Simulation summary

C4H5N3 in C2/c by r²SCAN+rVV10 shifted to the HSE06 gap -> photon energy at which the direct absorption coefficient reaches 1 μm⁻¹ 3.85 eV, theoretical absorption edge offset above E$_{g}$ 0.16 eV, photon energy at which the direct absorption coefficient reaches 10 μm⁻¹ 3.90 eV, α$_{dir}$(589 nm) 0.00 per μm, photovoltaic efficiency limit of a 0.5 μm film from direct optical transitions 0.2 %
MgSnSiO5 in C2/c by r²SCAN shifted to the HSE06 gap -> photon energy at which the direct absorption coefficient reaches 1 μm⁻¹ 5.26 eV, theoretical absorption edge offset above E$_{g}$ 0.42 eV, photon energy at which the direct absorption coefficient reaches 10 μm⁻¹ 6.49 eV, α$_{dir}$(589 nm) 0.00 per μm, photovoltaic efficiency limit of a 0.5 μm film from direct optical transitions 0.0 %
Ba$_{2}$ZrS$_{4}$ in P2$_{1}$/m, No. 11 by r²SCAN+rVV10 shifted to the HSE06 gap -> photon energy at which the direct absorption coefficient reaches 1 μm⁻¹ 3.54 eV, theoretical absorption edge offset above E$_{g}$ 0.24 eV, photon energy at which the direct absorption coefficient reaches 10 μm⁻¹ 4.00 eV, α$_{dir}$(589 nm) 0.00 per μm, photovoltaic efficiency limit of a 0.5 μm film from direct optical transitions 1.0 %
Rb$_{2}$ThSi$_{3}$O$_{9}$ in P6$_{3}$/m, No. 176 by r²SCAN shifted to the HSE06 gap -> photon energy at which the direct absorption coefficient reaches 1 μm⁻¹ 7.45 eV, theoretical absorption edge offset above E$_{g}$ 1.19 eV, photon energy at which the direct absorption coefficient reaches 10 μm⁻¹ 7.84 eV, α$_{dir}$(589 nm) 0.00 per μm, photovoltaic efficiency limit of a 0.5 μm film from direct optical transitions 0.0 %
PON in P1 by r²SCAN shifted to the HSE06 gap -> photon energy at which the direct absorption coefficient reaches 1 μm⁻¹ 6.90 eV, theoretical absorption edge offset above E$_{g}$ 0.23 eV, photon energy at which the direct absorption coefficient reaches 10 μm⁻¹ 7.43 eV, α$_{dir}$(589 nm) 0.00 per μm, photovoltaic efficiency limit of a 0.5 μm film from direct optical transitions 0.0 %
Na3WO4Cl in P4/nmm by r²SCAN shifted to the HSE06 gap -> photon energy at which the direct absorption coefficient reaches 1 μm⁻¹ 6.65 eV, theoretical absorption edge offset above E$_{g}$ 0.39 eV, photon energy at which the direct absorption coefficient reaches 10 μm⁻¹ 6.82 eV, α$_{dir}$(589 nm) 0.00 per μm, photovoltaic efficiency limit of a 0.5 μm film from direct optical transitions 0.0 %
KYb(NH$_{2}$)$_{4}$ in C2/c, No. 15 by r²SCAN shifted to the HSE06 gap -> photon energy at which the direct absorption coefficient reaches 1 μm⁻¹ 4.11 eV, theoretical absorption edge offset above E$_{g}$ 0.08 eV, photon energy at which the direct absorption coefficient reaches 10 μm⁻¹ 4.87 eV, α$_{dir}$(589 nm) 0.00 per μm, photovoltaic efficiency limit of a 0.5 μm film from direct optical transitions 0.0 %
Fr$_{2}$SnO$_{3}$ in Cmcm, No. 63 by r²SCAN shifted to the HSE06 gap -> photon energy at which the direct absorption coefficient reaches 1 μm⁻¹ 3.96 eV, theoretical absorption edge offset above E$_{g}$ 0.25 eV, photon energy at which the direct absorption coefficient reaches 10 μm⁻¹ 4.82 eV, α$_{dir}$(589 nm) 0.00 per μm, photovoltaic efficiency limit of a 0.5 μm film from direct optical transitions 0.2 %
C₈H₈AgN₃O₃ in P-1, triclinic by r²SCAN+rVV10 shifted to the HSE06 gap -> photon energy at which the direct absorption coefficient reaches 1 μm⁻¹ 3.91 eV, theoretical absorption edge offset above E$_{g}$ 0.10 eV, photon energy at which the direct absorption coefficient reaches 10 μm⁻¹ 4.03 eV, α$_{dir}$(589 nm) 0.00 per μm, photovoltaic efficiency limit of a 0.5 μm film from direct optical transitions 0.1 %
C13H10BrN3O2 in P-1 by r²SCAN+rVV10 shifted to the HSE06 gap -> photon energy at which the direct absorption coefficient reaches 1 μm⁻¹ 3.92 eV, theoretical absorption edge offset above E$_{g}$ 0.05 eV, photon energy at which the direct absorption coefficient reaches 10 μm⁻¹ 3.94 eV, α$_{dir}$(589 nm) 0.00 per μm, photovoltaic efficiency limit of a 0.5 μm film from direct optical transitions 0.1 %
lithium thioantimonite in Pna2$_{1}$, No. 33 by r²SCAN shifted to the HSE06 gap -> photon energy at which the direct absorption coefficient reaches 1 μm⁻¹ 3.28 eV, theoretical absorption edge offset above E$_{g}$ 0.15 eV, photon energy at which the direct absorption coefficient reaches 10 μm⁻¹ 3.43 eV, α$_{dir}$(589 nm) 0.00 per μm, photovoltaic efficiency limit of a 0.5 μm film from direct optical transitions 2.3 %
C3H6LiO7P in P-1 by r²SCAN+rVV10 shifted to the HSE06 gap -> photon energy at which the direct absorption coefficient reaches 1 μm⁻¹ 4.80 eV, theoretical absorption edge offset above E$_{g}$ 0.09 eV, photon energy at which the direct absorption coefficient reaches 10 μm⁻¹ 4.85 eV, α$_{dir}$(589 nm) 0.00 per μm, photovoltaic efficiency limit of a 0.5 μm film from direct optical transitions 0.0 %